First-principles data

Crystal  Space group  Functional  Remark  Result
Cu$_{2}$SiO$_{5}$  P$\bar{1}$, No. 2  DFT (r2SCAN)  -  largest atomic moment 0.62 μB; magnetisation 0.00 T
InAgEu$_{2}$As$_{2}$H$_{2}$  P$\bar{4}$m2, No. 115  DFT (r2SCAN)  -  largest atomic moment 6.64 μB; magnetisation 1.07 T; lead of parallel spins over the best other order 6 meV per magnetic atom
V$_{3}$Te$_{4}$  C2/m, No. 12  r²SCAN+rVV10  the magnetic order is undecided  largest atomic moment 2.15 μB; magnetisation 0.00 T; size of the spin polarisation at Fermi level 0.00 %; lead of parallel spins over the best other order -3 meV per magnetic atom
VRuYO$_{6}$  C2, No. 5  DFT (r2SCAN)  -  largest atomic moment 1.14 μB; magnetisation 0.00 T; lead of parallel spins over the best other order -3 meV per magnetic atom
Cu2NiWS5  P1  r²SCAN+rVV10  -  largest atomic moment 0.66 μB; magnetisation 0.00 T; size of the spin polarisation at Fermi level 0.00 %
MnMo$_{2}$W$_{2}$  P4/nmm, No. 129  DFT (r2SCAN)  -  largest atomic moment 3.90 μB; magnetisation 0.00 T; size of the spin polarisation at Fermi level 0.00 %
NiGeO$_{3}$  P2$_{1}$/c, No. 14  r²SCAN+U  -  largest atomic moment 1.71 μB; magnetisation 0.00 T; lead of parallel spins over the best other order -3 meV per magnetic atom
Ga$_{2}$RhV  Imma, No. 74  DFT (r2SCAN)  -  largest atomic moment 1.59 μB; magnetisation 0.00 T; size of the spin polarisation at Fermi level 0.00 %; lead of parallel spins over the best other order -126 meV per magnetic atom